SrSnS3 [Pnma] by r2SCAN+rVV10 → conventional cell volume 451.8 Å³, number of formula units Z 4
Nb3C2 [P4/mbm] by PET-MAD-S 1.6 (machine-learned potential) → cell volume V 121.7 Å³, number of atoms in the cell 10, volume per atom 12.17 Å³
Fr2MgSe2 [Ibam] by MS-PBEl → unit cell volume (Z = 4) 818.8 Å³
Tl2OsO5 [P6_3/m] by DFT (r2SCAN) → unit-cell volume (48 atoms) 819.8 Å³
SnGeSe2 [R-3m] by PBEsol+SOC → unit-cell volume (hexagonal axes) 285.8 Å³, number of formula units Z 3
MgHgTe2 [Pmn21] by r2SCAN+rVV10 → unit-cell volume 272.2 Å³, number of atoms in the cell 8
Ag2Pb2O3 [I4/mmm] by r2SCAN+rVV10 → cell volume V (Z = 2) 269.6 Å³
LaMg2Zn2 [C2/m] by DFT (LDA) → cell volume V 220.3 Å³, number of formula units Z 2
MgMnO2 [C2/m] by MACE-MPA-0 (machine-learned potential) → unit cell volume 86.05 Å³, number of atoms in the cell 8, volume per atom 10.76 Å³
K4InI3Br2 [C2/m] by PET-MAD-S 1.6+D3(BJ) (machine-learned potential) → volume of the conventional unit cell 792.1 Å³, number of formula units Z 2
Na3CaYS4 [P-43m] by DFT (r2SCAN) → unit cell volume (Z = 1) 244.7 Å³
HgCdTe2 [R3m] by DFT (LDA) → conventional cell volume (hexagonal axes) 405.1 Å³, number of formula units Z 3
Sn2Pb3Ge5 [I-4m2] by DFT-PBEsol → unit-cell volume 607.1 Å³, number of formula units Z 2
ZrVCSi [P-3m1] by optB88-vdW → unit cell volume (Z = 2) 110.8 Å³
BaCoF4 [Cmc2_1] by DFT-PBEsol → volume of the conventional unit cell (24 atoms) 350.2 Å³
scandium chloride (ScCl3) [Pmmn] by optPBE-vdW → unit cell volume 208.6 Å³, number of formula units Z 2
CaY4Ni2Bi [I4/mcm] by DFT (r2SCAN) → conventional cell volume 806.4 Å³, number of atoms in the cell 32
CaMgPb2 [P4/mmm] by DFT-PBEsol → unit cell volume (Z = 1) 106.8 Å³
Cu3AsP [P-3m1] by r2SCAN+rVV10 → unit cell volume 302.2 Å³, number of formula units Z 4
bismuth dioxide (BiO2) [P4_2/mnm] by DFT (r2SCAN) → unit-cell volume 91.98 Å³, number of atoms in the cell 6
Sn2TeSe [P2_1] by r2SCAN+rVV10 → cell volume V 716.9 Å³, number of formula units Z 6
Tl2CdSnTe4 [I-42m] by r2SCAN+rVV10 → cell volume (Z = 2) 525.3 Å³, volume per atom 32.83 Å³
K2AgBiCl6 [Fm-3m] by DFT-PBEsol → cell volume 1189 Å³, number of atoms in the cell 40
PtZnAgSb [F-43m] by vdW-DF3-opt2 → unit cell volume (16 atoms) 287.7 Å³